Formula & Space group & Functional & Result & experiment \\
\hline
YSiTe$_3$ & P$\bar{3}$1m, No. 162 & r2SCAN+rVV10 & shear modulus G 14.6 GPa; Young's modulus 36.0 GPa; Poisson's coefficient ν 0.24; ρ$_{calc}$ 5.00 g/cm^3; bulk modulus (K) 20.2 GPa; universal anisotropic index 2.1 & - \\
AgCl$_2$ & C2/m, No. 12 & r2SCAN+rVV10 & shear modulus G 9 GPa; Young's modulus 23 GPa & - \\
SnZnSr$_2$S$_5$ & Cmc2$_1$, No. 36 & r2SCAN & shear modulus G 23.7 GPa; Young's modulus 60.7 GPa; Poisson's coefficient ν 0.28; ρ$_{calc}$ 4.11 g/cm^3; bulk modulus (K) 45.0 GPa; universal anisotropic index 1.4 & - \\
Ru$_5$Nb$_2$YB$_2$ & Cmmm, No. 65 & r2SCAN & shear modulus G 125 GPa; Young's modulus 320 GPa; Poisson's coefficient ν 0.28; ρ$_{calc}$ 9.59 g/cm^3; bulk modulus (K) 244 GPa; universal anisotropic index 0.09 & - \\
Tl$_5$Pd$_{19}$ & Pmm2, No. 25 & r2SCAN & shear modulus G 37 GPa; Young's modulus 103 GPa & - \\
Mg$_5$LaGe$_2$ & Immm, No. 71 & r2SCAN & shear modulus G 36.1 GPa; Young's modulus 88.5 GPa; Poisson's coefficient ν 0.23; ρ$_{calc}$ 3.71 g/cm^3; bulk modulus (K) 53.7 GPa; universal anisotropic index 0.65 & - \\
C4H12AlN & P21/c & r2SCAN+rVV10 & shear modulus G 4.3 GPa; Young's modulus 10.9 GPa; Poisson's coefficient ν 0.29; ρ$_{calc}$ 1.06 g/cm^3; bulk modulus (K) 8.3 GPa; universal anisotropic index 2.3 & - \\
Mn$_6$Li$_5$O$_{12}$ & P1, No. 1 & r2SCAN+U & shear modulus G 62 GPa; Young's modulus 155 GPa & - \\
In$_4$BeSe$_7$ & C2, No. 5 & r2SCAN & shear modulus G 18 GPa; Young's modulus 46 GPa & - \\
Ni$_4$Hf$_4$Si$_7$ & I4/mmm, No. 139 & r2SCAN & shear modulus G 111 GPa; Young's modulus 277 GPa; Poisson's coefficient ν 0.25; ρ$_{calc}$ 9.14 g/cm^3; bulk modulus (K) 183 GPa; universal anisotropic index 0.12 & - \\
TmAu4 & I4/m & r2SCAN & shear modulus G 35.3 GPa; Young's modulus 97.2 GPa; Poisson's coefficient ν 0.38; ρ$_{calc}$ 17.1 g/cm^3; bulk modulus (K) 133 GPa; universal anisotropic index 1.2 & - \\
AgCa$_3$O$_4$ & Pm$\bar{3}$m, No. 221 & r2SCAN & shear modulus G 69.6 GPa; Young's modulus 175 GPa; Poisson's coefficient ν 0.26; ρ$_{calc}$ 4.54 g/cm^3; bulk modulus (K) 122 GPa; universal anisotropic index 0.06 & - \\
Pt$_2$PdSc$_3$ & P$\bar{3}$m1, No. 164 & r2SCAN & shear modulus G 43.0 GPa; Young's modulus 117 GPa; Poisson's coefficient ν 0.36; ρ$_{calc}$ 9.85 g/cm^3; bulk modulus (K) 140 GPa; universal anisotropic index 0.20 & - \\
InBiBa$_2$Se$_5$ & Cmc2$_1$, No. 36 & r2SCAN+rVV10 & shear modulus G 20.9 GPa; Young's modulus 53.6 GPa; Poisson's coefficient ν 0.28; ρ$_{calc}$ 6.04 g/cm^3; bulk modulus (K) 40.1 GPa; universal anisotropic index 0.64 & density 6.049 g/cm³ (single crystal, 293 K, X-ray density, single-crystal X-ray diffraction) \\
Pt$_3$Co$_8$ & I4/mmm, No. 139 & r2SCAN & shear modulus G 101 GPa; Young's modulus 262 GPa & - \\
CuCa$_2$O$_3$ & Immm, No. 71 & r2SCAN & shear modulus G 70.9 GPa; Young's modulus 179 GPa; Poisson's coefficient ν 0.26; ρ$_{calc}$ 4.28 g/cm^3; bulk modulus (K) 120 GPa; universal anisotropic index 0.94 & density 4.28 g/cm³ (single crystal, directly measured density) \\